Calculated properties

According to r2SCAN + SOC, p-type conduction in PtAlTaO6 (P42nm) has a Seebeck coefficient at 600 K (doping 1e+18 per cm³) of 803 μV/K, a Seebeck coefficient at 600 K (doping 1e+19 per cm³) of 604 μV/K, a Seebeck coefficient at 600 K (doping 1e+20 per cm³) of 406 μV/K and a Seebeck coefficient at 600 K (doping 1e+21 per cm³) of 206 μV/K.

At the HSE06 + SOC level, electrons as charge carriers in MgSiF6 (R-3) shows a Seebeck coefficient at 600 K (doping 1e+18 per cm³) of -508 μV/K, a Seebeck coefficient at 600 K (doping 1e+19 per cm³) of -312 μV/K and a Seebeck coefficient at 600 K (doping 1e+20 per cm³) of -134 μV/K.

According to r2SCAN + SOC, p-type conduction in Ag2CdGeS4 (Pmn21) (remark: The undoped crystal's own electrons and holes change the coefficient by 10 μV/K or more up to 10¹⁸ per cm³ at 900 K, and the second set's often at heavier doping and lower temperature too. Those values hang on the gap, and on giving electrons and holes the same relaxation time. r2SCAN usually makes a gap too narrow. HSE06 gives these bands a gap of 1.75 eV) has a Seebeck coefficient at 600 K (doping 1e+18 per cm³) of 663 μV/K, a Seebeck coefficient at 600 K (doping 1e+19 per cm³) of 465 μV/K, a Seebeck coefficient at 600 K (doping 1e+20 per cm³) of 275 μV/K and a Seebeck coefficient at 600 K (doping 1e+21 per cm³) of 117 μV/K.

According to HSE06 + SOC, holes in rhombohedral Bi2Se3 (R-3m) has a Seebeck coefficient at 600 K (doping 1e+19 per cm³) of 255 μV/K, a Seebeck coefficient at 600 K (doping 1e+20 per cm³) of 208 μV/K and a Seebeck coefficient at 600 K (doping 1e+21 per cm³) of 89 μV/K.

At the r2SCAN + SOC level, electrons as charge carriers in kukharenkoite-(La) (Ba2La(CO3)3F) (remark: The electrons are so heavy that they may hop rather than move in bands, which the calculation assumes) shows a Seebeck coefficient at 600 K (doping 1e+18 per cm³) of -888 μV/K, a Seebeck coefficient at 600 K (doping 1e+19 per cm³) of -690 μV/K, a Seebeck coefficient at 600 K (doping 1e+20 per cm³) of -491 μV/K and a Seebeck coefficient at 600 K (doping 1e+21 per cm³) of -291 μV/K.

According to r2SCAN + SOC, p-type conduction in CdV2O6 (C2/m) has a Seebeck coefficient at 600 K (doping 1e+18 per cm³) of 849 μV/K, a Seebeck coefficient at 600 K (doping 1e+19 per cm³) of 650 μV/K, a Seebeck coefficient at 600 K (doping 1e+20 per cm³) of 452 μV/K and a Seebeck coefficient at 600 K (doping 1e+21 per cm³) of 253 μV/K.

According to HSE06 + SOC, electrons in Y3ScO6 (R-3) has a Seebeck coefficient at 600 K (doping 1e+18 per cm³) of -506 μV/K, a Seebeck coefficient at 600 K (doping 1e+19 per cm³) of -311 μV/K, a Seebeck coefficient at 600 K (doping 1e+20 per cm³) of -140 μV/K and a Seebeck coefficient at 600 K (doping 1e+21 per cm³) of -80 μV/K.

At the r2SCAN + SOC level, p-type conduction in Sr2Sn(Se4)(OH)6·6H2O (P-1) (remark: The undoped crystal's own electrons and holes change the coefficient by 10 μV/K or more up to 10¹⁸ per cm³ at 600 K and up to 10¹⁹ at 900 K, and the second set's often at heavier doping and lower temperature too. Those values, of which some even have their sign reversed, hang on the gap, and on giving electrons and holes the same relaxation time. r2SCAN usually makes a gap too narrow. HSE06 gives these bands a gap of 1.45 eV) shows a Seebeck coefficient at 600 K (doping 1e+18 per cm³) of 642 μV/K, a Seebeck coefficient at 600 K (doping 1e+19 per cm³) of 508 μV/K, a Seebeck coefficient at 600 K (doping 1e+20 per cm³) of 311 μV/K and a Seebeck coefficient at 600 K (doping 1e+21 per cm³) of 115 μV/K.